CuPd4O8 in R3m; DFT (PBEsol); energy of mixing from Cu5O8 and Pd5O8 in the F-43m structure -1.316 meV/atom; Poisson's ratio (Hill average) 0.457; longitudinal speed of sound in a polycrystal 4.651 km/s; transverse speed of sound in a polycrystal 1.304 km/s; elastic Debye temperature 192.4 K